Computed values

SrMgPt2Ga (#119); r²SCAN; mean Bader effective charge Q_B of Sr 1.42 e; mean Bader effective charge Q_B of Mg 1.57 e; mean Bader effective charge Q_B of Pt -1.65 e; mean Bader effective charge Q_B of Ga 0.32 e
Tl2YbP4O12 (I-4); r²SCAN; mean Bader effective charge Q_B of Tl 0.81 e; mean Bader effective charge Q_B of Yb 1.80 e; mean Bader effective charge Q_B of P 3.85 e; mean Bader effective charge Q_B of O -1.57 e